Simulation summary

At the HSE06 hybrid DFT level, a C_O-Y_Zr pair in monoclinic ZrO₂ [P2₁/c] shows a total magnetic moment in charge state +3 of 0 Bohr magnetons, a total magnetic moment in charge state +2 of 1 Bohr magnetons, a total magnetic moment in charge state 0 of 1 Bohr magnetons, a total magnetic moment in charge state -1 of 0 Bohr magnetons and a total magnetic moment in charge state -3 of 0 Bohr magnetons.
At the HSE06 hybrid DFT level, Ga on Ge's site next to interstitial H in diamond-cubic Ge [Fd-3m] shows a total magnetic moment in charge state 0 of 0 Bohr magnetons.
At the HSE06 hybrid DFT level, the point defect N_O in wurtzite ZnO [P6₃mc] shows a total magnetic moment in charge state 0 of 1 Bohr magnetons and a total magnetic moment in charge state -1 of 0 Bohr magnetons.
At the HSE06 hybrid DFT level, F on O's site next to Sn on Hf's site in monoclinic HfO2 [P21/c] shows a total magnetic moment in charge state +1 of 0 Bohr magnetons and a total magnetic moment in charge state -1 of 0 Bohr magnetons.
At the HSE06 hybrid DFT level, a C_As-Si_Ga pair in CuAu-type In₀.₅Ga₀.₅As (compositionally ordered alloy) (remark: C_As–Si_Ga(0) can rearrange into a lower defect) shows a total magnetic moment in charge state 0 of 0 Bohr magnetons.
According to HSE06 hybrid DFT, a N_O-N_O pair in hexagonal La₂O₃ [P3̄m1] (remark: the host may rearrange around N_O–N_O(+8); N_O–N_O(+8) may not be converged; a level of N_O–N_O may be missing) has a total magnetic moment in charge state +8 of 0 Bohr magnetons.
According to HSE06 hybrid DFT, a F_N-Vac_Ga pair in wurtzite GaN has a total magnetic moment in charge state 0 of 1 Bohr magnetons and a total magnetic moment in charge state -1 of 0 Bohr magnetons.
At the HSE06 hybrid DFT level, a B_Ga-N_As pair in zinc-blende GaAs [F4̄3m] (remark: B_Ga–N_As(-2) has rearranged away from the named sites) shows a total magnetic moment in charge state -2 of 0 Bohr magnetons.